Calculated properties

Compound  Space group  Method  Result
C9H7AgN2  P21  r2SCAN+rVV10  elastic stiffness C11 13.5 GPa; elastic stiffness C12 3.8 GPa; elastic stiffness C13 3.6 GPa; elastic stiffness C22 16.5 GPa; elastic stiffness C23 9.6 GPa; elastic stiffness C33 80.1 GPa
Cs₂Hg₃Sn₂S₈  P1̄, No. 2  r2SCAN+rVV10  elastic stiffness C44 10.7 GPa; elastic stiffness C55 8.8 GPa; elastic stiffness C66 9.7 GPa; elastic stiffness C14 -0.7 GPa; elastic stiffness C15 -3.0 GPa; elastic stiffness C16 1.7 GPa
Sr₃CaZn₂  P4/mmm, No. 123  r²SCAN  elastic stiffness C11 43.3 GPa; elastic stiffness C12 9.3 GPa; elastic stiffness C13 12.3 GPa; elastic stiffness C33 35.2 GPa; elastic stiffness C44 15.3 GPa; elastic stiffness C66 14.1 GPa
RbICl₆  C2/c, No. 15  r2SCAN+rVV10  elastic stiffness C46 -0.9 GPa